Computed values

We ran EAM (force field) on Ta2Mo9 (space group C2/m) (remark: without LO-TO splitting) and found that its top optical phonon is 258 cm-1. We ran r2SCAN on MnGa2 (space group P4/mmm) (remark: without LO-TO splitting) and found that its top optical phonon is 296 cm-1. We ran r2SCAN on NaTi2(AsO4)3 (space group R-3c) (remark: has imaginary modes; without LO-TO splitting) and found that its top optical phonon is 1016 cm-1. We ran LDA on NpAl3 (space group Pm-3m) (+4.5% uniaxial strain along [110]) (remark: not the ground state; without LO-TO splitting) and found that its top optical phonon is 284 cm-1. When Na2TiF6 (space group P-31m) is calculated with r2SCAN (remark: without LO-TO splitting), the top optical phonon is 604 cm-1. We ran MACE-MPA-0 (machine-learned potential) on Ga5P3As2 (space group Cm) (remark: without LO-TO splitting) and found that its top optical phonon is 351 cm-1. We ran optB88-vdW on antiperovskite Cr3PtN (remark: not the ground state; doubtful; without LO-TO splitting) and found that its top optical phonon is 654 cm-1. When LiScSn2O6 (space group R3) is calculated with PBEsol (remark: without LO-TO splitting), the top optical phonon is 671 cm-1.